crystal; space group; case; method; energy of the lowest unoccupied d state relative to the CBM (G0W0 on HSE06) [eV]
VIn₂MgLi₂O₆; C2/m; start: HSE06; spin-polarised G0W0 from HSE06; 3.79